compound & symmetry & method & remark & calculated blueshift of the absorption onset from the bandgap [eV] & direct absorption edge (α = 10 μm⁻¹) [eV] & linear absorption coefficient (direct transitions, 589 nm) [per μm] & ideal solar conversion efficiency of a 0.5 micron thick PV cell without phonon-assisted absorption [%] \\
\hline
BiZnFeO5 & P21/c & r²SCAN+U shifted to the HSE06 gap & - & 0.33 & 3.01 & 2.0 & 19.4 \\
tetragonal In2Se2S & No. 109 & r²SCAN+rVV10 shifted to the HSE06 gap & - & 0.04 & 3.44 & 0.00 & 13.8 \\
orthorhombic Ba2TbInS5 & No. 36 & r²SCAN+rVV10 shifted to the HSE06 gap & 4f levels left out & 0.12 & 3.86 & 0.00 & 6.9 \\
CsPbBr3 & P4/mbm & r²SCAN shifted to the HSE06 gap+SOC & - & 0.10 & 2.78 & 3.5 & 27.9 \\